rhombohedral Hg₂CdSe₂ (R3̄m, No. 166); HSE06 with spin-orbit coupling; HSE06 band gap including spin–orbit coupling 0.11 eV; signed inversion gap at the HSE06 level (positive if normal, negative if inverted) 0.46 eV